Simulation summary

- WCrO6 (space group P4cc): DFT-PBEsol unit-cell volume (Z = 2) 198.0 Å³
- C10H8Br2CdCl2N2 (space group P21/c): r2SCAN+rVV10 unit-cell volume (50 atoms) 642.0 Å³
- C15 Laves phase TaV2: PBE0 unit-cell volume (Z = 8) 354.2 Å³, volume per atom 14.76 Å³
- intermetallic TaIr5 (space group Cmmm, no. 65): DFT-r2SCAN unit-cell volume (Z = 2) 175.9 Å³, volume per atom 14.66 Å³
- KNaCl2 (space group Pmmn): r2SCAN+rVV10 unit-cell volume (24 atoms) 626.9 Å³
- hafnium telluride Hf2Te7 (space group P21/m, no. 11): r2SCAN+D4 unit-cell volume 592.9 Å³, number of atoms in the cell 18, volume per atom 32.94 Å³
- intermetallic TiW4 (space group C2/m, no. 12): MACE-MPA-0 (machine-learned potential) unit-cell volume (Z = 2) 160.5 Å³, volume per atom 16.05 Å³
- intermetallic Co4PdFe (space group Cm, no. 8): DFT-PBEsol unit-cell volume (Z = 2) 136.3 Å³
- Al2In2P3As (space group Amm2, no. 38): MACE-MPA-0 (machine-learned potential) unit-cell volume (16 atoms) 385.5 Å³
- CdAs2O6 (space group P-31m, no. 162): PET-MAD-S 1.6 (machine-learned potential) unit-cell volume (Z = 1) 99.66 Å³
- Sc3Zn2Al3 (space group Cmcm): DFT-r2SCAN unit-cell volume 596.5 Å³, number of atoms in the cell 32, volume per atom 18.64 Å³
- Sc3YIn2B3N9 (space group P31m, no. 157): DFT-PBEsol unit-cell volume (Z = 1) 199.2 Å³, volume per atom 11.07 Å³